Computed values

Calculations on MgNi2Al (Fm-3m) with DFT-PBEsol yield an electrons' mean free path at 300 K of 19.54 nm.